With r2SCAN and r2SCAN+rVV10, we obtain for Sr5BaS6 (C2/m) a highest polar longitudinal optical phonon frequency of 289 cm^-1.